First-principles data

cubic Cd$_3$BeTe$_4$ (P-43m, #215), at T = 300 K by r2SCAN+rVV10 => wavenumber below which modes carry 50% of the heat in a polycrystal with 100 nm grains 38 cm⁻¹, wavenumber below which modes carry 90% of the heat in a polycrystal with 100 nm grains 87 cm⁻¹
rhombohedral Sr$_6$P$_3$N (R-3, #148), at T = 600 K by r2SCAN+rVV10 => wavenumber below which modes carry 50% of the heat in a polycrystal with 100 nm grains 38 cm⁻¹, wavenumber below which modes carry 90% of the heat in a polycrystal with 100 nm grains 97 cm⁻¹
orthorhombic Sr$_3$BiAs (Pmmn, #59), at T = 300 K by r2SCAN+rVV10 => wavenumber below which modes carry 50% of the heat in a polycrystal with 100 nm grains 67 cm⁻¹, wavenumber below which modes carry 90% of the heat in a polycrystal with 100 nm grains 133 cm⁻¹
tetragonal SrGe$_2$P$_2$ (P4$_2$mc, #105), at T = 300 K by r2SCAN => wavenumber below which modes carry 50% of the heat in a polycrystal with 100 nm grains 43 cm⁻¹, wavenumber below which modes carry 90% of the heat in a polycrystal with 100 nm grains 141 cm⁻¹
rhombohedral K$_2$Ca(CO$_3$)$_2$ (R-3m, #166), at T = 300 K by r2SCAN => wavenumber below which modes carry 50% of the heat in a polycrystal with 100 nm grains 77 cm⁻¹
monoclinic LaY$_3$Se$_6$ (P2$_1$/m, #11), at T = 300 K by r2SCAN+rVV10 => wavenumber below which modes carry 50% of the heat in a polycrystal with 100 nm grains 58 cm⁻¹, wavenumber below which modes carry 90% of the heat in a polycrystal with 100 nm grains 131 cm⁻¹
orthorhombic ZnGeAsP (I2$_1$2$_1$2$_1$, #24), at T = 300 K by r2SCAN => wavenumber below which modes carry 50% of the heat in a polycrystal with 100 nm grains 70 cm⁻¹, wavenumber below which modes carry 90% of the heat in a polycrystal with 100 nm grains 151 cm⁻¹
Ga2SbP (I-42d), at 600 K by r2SCAN => wavenumber below which modes carry 50% of the heat in a polycrystal with 100 nm grains 62 cm⁻¹, wavenumber below which modes carry 90% of the heat in a polycrystal with 100 nm grains 143 cm⁻¹
quadruple perovskite SrCu$_3$Sn$_4$O$_{12}$, at T = 600 K by r2SCAN => wavenumber below which modes carry 50% of the heat in a polycrystal with 100 nm grains 90 cm⁻¹, wavenumber below which modes carry 90% of the heat in a polycrystal with 100 nm grains 236 cm⁻¹
tetragonal Al$_2$BiP (I-42d, #122), at T = 300 K by r2SCAN+rVV10 => wavenumber below which modes carry 50% of the heat in a polycrystal with 100 nm grains 53 cm⁻¹, wavenumber below which modes carry 90% of the heat in a polycrystal with 100 nm grains 193 cm⁻¹
tetragonal YBi(PO$_4$)$_2$ (I-4m2, #119), at T = 600 K by r2SCAN => wavenumber below which modes carry 50% of the heat in a polycrystal with 100 nm grains 74 cm⁻¹, wavenumber below which modes carry 90% of the heat in a polycrystal with 100 nm grains 372 cm⁻¹
monoclinic Cr(PO$_4$)F (C2/c, #15), at T = 600 K by r2SCAN+U => wavenumber below which modes carry 50% of the heat in a polycrystal with 100 nm grains 108 cm⁻¹, wavenumber below which modes carry 90% of the heat in a polycrystal with 100 nm grains 369 cm⁻¹
Ba3Bi(BO3)3 (R-3), at 300 K by r2SCAN => wavenumber below which modes carry 50% of the heat in a polycrystal with 100 nm grains 41 cm⁻¹, wavenumber below which modes carry 90% of the heat in a polycrystal with 100 nm grains 162 cm⁻¹
monoclinic CuMg(SeO$_3$)$_2$ (C2/m, #12), at T = 300 K by r2SCAN => wavenumber below which modes carry 50% of the heat in a polycrystal with 100 nm grains 79 cm⁻¹, wavenumber below which modes carry 90% of the heat in a polycrystal with 100 nm grains 244 cm⁻¹
rhombohedral ZnMn$_3$Cr$_8$S$_{16}$ (R3m, #160), at T = 300 K by r2SCAN => wavenumber below which modes carry 50% of the heat in a polycrystal with 100 nm grains 78 cm⁻¹, wavenumber below which modes carry 90% of the heat in a polycrystal with 100 nm grains 189 cm⁻¹
arsenopyrite iron arsenide sulfide, at T = 600 K by r2SCAN => wavenumber below which modes carry 50% of the heat in a polycrystal with 100 nm grains 128 cm⁻¹, wavenumber below which modes carry 90% of the heat in a polycrystal with 100 nm grains 246 cm⁻¹
trigonal Cs$_2$TcF$_6$ (P-3m1, #164), at T = 300 K by r2SCAN => wavenumber below which modes carry 50% of the heat in a polycrystal with 100 nm grains 45 cm⁻¹, wavenumber below which modes carry 90% of the heat in a polycrystal with 100 nm grains 191 cm⁻¹
hexagonal CsGdS$_2$ (P6$_3$/mmc, #194), at T = 300 K by r2SCAN+rVV10 => wavenumber below which modes carry 50% of the heat in a polycrystal with 100 nm grains 59 cm⁻¹, wavenumber below which modes carry 90% of the heat in a polycrystal with 100 nm grains 113 cm⁻¹
orthorhombic BaNdGaO$_4$ (P2$_1$2$_1$2$_1$, #19), at T = 300 K by r2SCAN => wavenumber below which modes carry 50% of the heat in a polycrystal with 100 nm grains 54 cm⁻¹, wavenumber below which modes carry 90% of the heat in a polycrystal with 100 nm grains 187 cm⁻¹
monoclinic KLa$_2$NbO$_6$ (C2/m, #12), at T = 600 K by r2SCAN => wavenumber below which modes carry 50% of the heat in a polycrystal with 100 nm grains 60 cm⁻¹, wavenumber below which modes carry 90% of the heat in a polycrystal with 100 nm grains 316 cm⁻¹
triclinic SrSi$_7$P$_{10}$ (P1, #1), at T = 600 K by r2SCAN => wavenumber below which modes carry 50% of the heat in a polycrystal with 100 nm grains 115 cm⁻¹, wavenumber below which modes carry 90% of the heat in a polycrystal with 100 nm grains 322 cm⁻¹
monoclinic MgCd$_2$O$_3$ (Cc, #9), at T = 300 K by r2SCAN => wavenumber below which modes carry 50% of the heat in a polycrystal with 100 nm grains 55 cm⁻¹, wavenumber below which modes carry 90% of the heat in a polycrystal with 100 nm grains 139 cm⁻¹
orthorhombic CuZnSnO$_4$ (Imma, #74), at T = 300 K by r2SCAN => wavenumber below which modes carry 50% of the heat in a polycrystal with 100 nm grains 86 cm⁻¹, wavenumber below which modes carry 90% of the heat in a polycrystal with 100 nm grains 249 cm⁻¹
Cu2ZnO4 (I41/amd), at 300 K by r2SCAN => wavenumber below which modes carry 50% of the heat in a polycrystal with 100 nm grains 107 cm⁻¹, wavenumber below which modes carry 90% of the heat in a polycrystal with 100 nm grains 254 cm⁻¹
orthorhombic Ge$_2$ON$_2$ (Imm2, #44), at T = 300 K by r2SCAN => wavenumber below which modes carry 50% of the heat in a polycrystal with 100 nm grains 130 cm⁻¹, wavenumber below which modes carry 90% of the heat in a polycrystal with 100 nm grains 268 cm⁻¹
Cd4Se3S (Pmn21), at 300 K by r2SCAN+rVV10 => wavenumber below which modes carry 50% of the heat in a polycrystal with 100 nm grains 34 cm⁻¹, wavenumber below which modes carry 90% of the heat in a polycrystal with 100 nm grains 96 cm⁻¹
trigonal CoTiTeO$_6$ (P-31c, #163), at T = 600 K by r2SCAN+U => wavenumber below which modes carry 50% of the heat in a polycrystal with 100 nm grains 86 cm⁻¹, wavenumber below which modes carry 90% of the heat in a polycrystal with 100 nm grains 296 cm⁻¹
orthorhombic ZnInON (Pmc2$_1$, #26), at T = 600 K by r2SCAN => wavenumber below which modes carry 50% of the heat in a polycrystal with 100 nm grains 78 cm⁻¹, wavenumber below which modes carry 90% of the heat in a polycrystal with 100 nm grains 164 cm⁻¹
tetragonal strontium hydride bromide (P4/nmm, #129), at T = 300 K by r2SCAN => wavenumber below which modes carry 50% of the heat in a polycrystal with 100 nm grains 81 cm⁻¹, wavenumber below which modes carry 90% of the heat in a polycrystal with 100 nm grains 115 cm⁻¹
rhombohedral Ba$_7$Pd(BO$_3$)$_6$ (R-3, #148), at T = 300 K by r2SCAN => wavenumber below which modes carry 50% of the heat in a polycrystal with 100 nm grains 41 cm⁻¹, wavenumber below which modes carry 90% of the heat in a polycrystal with 100 nm grains 122 cm⁻¹
BaSrTa2O7 (Immm), at 300 K by r2SCAN => wavenumber below which modes carry 50% of the heat in a polycrystal with 100 nm grains 104 cm⁻¹, wavenumber below which modes carry 90% of the heat in a polycrystal with 100 nm grains 326 cm⁻¹
trigonal Ti$_2$V$_4$O$_9$ (P-3c1, #165), at T = 300 K by r2SCAN+U => wavenumber below which modes carry 50% of the heat in a polycrystal with 100 nm grains 114 cm⁻¹, wavenumber below which modes carry 90% of the heat in a polycrystal with 100 nm grains 262 cm⁻¹